First-principles data

We ran LMBJ on Be1 Ga2 N4 Si1 (space group I-42m) and found that its mean electron effective mass is 0.35 m_e.
When Ag3 S3 Se1 V1 (space group R3m) is calculated with rMS-RPBEl (remark: doubtful), the mean electron effective mass is 4.56 m_e.
We ran DFT (r2SCAN) on Ba1 O3 Ti1 (space group C2/m) and found that its mean electron effective mass is 3.30 m_e. In experiments on Ba1 O3 Ti1 (phase not stated), the electron mass is 10 m_e (smallest effective mass, slightly oxygen-deficient).
When skutterudite Co2Ge3Se3 is calculated with DFT (r2SCAN), the mean electron effective mass is 1.70 m_e.
We ran DFT (r2SCAN) on Pb3MoO6 (space group C2/m) (-3% biaxial strain in the (001) plane) and found that its mean electron effective mass is 0.72 m_e.
We ran DFT (r2SCAN) on Cu2 La2 O2 S1 Te1 (space group P4mm) and found that its mean electron effective mass is 0.64 m_e.
We ran PBEsol+D3(BJ) on Br1 Cl3 Ga1 Na1 (space group P1) and found that its mean electron effective mass is 0.57 m_e.
When GaAlF4 (space group C2/m) is calculated with r2SCAN+rVV10, the mean electron effective mass is 0.75 m_e.
We ran r2SCAN+U on SrV2(PO4)2·2H2O (space group C2/m) and found that its mean electron effective mass is 0.52 m_e.
When K4 P4 Sr2 Ti1 (space group Cc) is calculated with r2SCAN+rVV10, the mean electron effective mass is 5.40 m_e.
We ran DFT (r2SCAN) on H6 Ir1 Na1 Ra1 (space group F-43m) and found that its mean electron effective mass is 0.71 m_e.
We ran DFT (r2SCAN) on CdP2 (space group Pna21) and found that its mean electron effective mass is 0.65 m_e.
We ran r2SCAN+U on F11 Fe6 O1 (space group Amm2) and found that its mean electron effective mass is 17.00 m_e.
We ran DFT (r2SCAN) on Ba2 In1 La1 O5 (space group Cmc21) and found that its mean electron effective mass is 0.45 m_e.
When Ga1 In3 O16 Ta4 (space group C2) (on the lattice of In3GaV4O16) is calculated with DFT (PBEsol) (remark: doubtful), the mean electron effective mass is 1.01 m_e.
When Mg1 O5 Si2 (space group Cmcm) is calculated with hybrid DFT (HSE06), the mean electron effective mass is 0.45 m_e.
We ran r2SCAN+rVV10 on Cd1 S1 (space group P42/mnm) and found that its mean electron effective mass is 0.18 m_e. When Cd1 S1 (P63mc) is measured, the electron mass is 0.2 m_e (300 K).
We ran r2SCAN+U on Cr1 F4 Sr1 (space group I4/mcm) and found that its mean electron effective mass is 2.00 m_e.
We ran DFT (r2SCAN) on Ba1 F8 Na2 Th1 (space group C2) and found that its mean electron effective mass is 0.75 m_e.
We ran r2SCAN+rVV10 on Al2 Br8 Cs1 Na1 (space group R-3) and found that its mean electron effective mass is 0.38 m_e.
When MgGe2I6 (space group C2/m) is calculated with rev-vdW-DF2, the mean electron effective mass is 0.40 m_e.
We ran r2SCAN+rVV10 on C14H12CdO8S (space group P2/c) and found that its mean electron effective mass is 6.00 m_e.
We ran DFT (r2SCAN) on Na3 O6 Ru1 Zn2 (space group C2/m) and found that its mean electron effective mass is 3.30 m_e.
When Br6 Ca2 Pu1 (space group R-3) is calculated with r2SCAN+rVV10, the mean electron effective mass is 3.00 m_e.